DFT results

When hexagonal HfTiCSe in P63mc is calculated with DFT (r2SCAN), the shear modulus is 120 GPa, the elastic modulus (E) is 290 GPa, the Poisson's ratio is 0.21, the theoretical density is 8.97 g/cc, the bulk modulus B is 166 GPa and the universal elastic anisotropy index is 0.06.

When orthorhombic Sc3RuC4 in Immm is calculated with DFT (r2SCAN), the shear modulus is 121 GPa, the elastic modulus (E) is 300 GPa, the Poisson's ratio is 0.24, the theoretical density is 5.12 g/cc, the bulk modulus B is 188 GPa and the universal elastic anisotropy index is 0.26.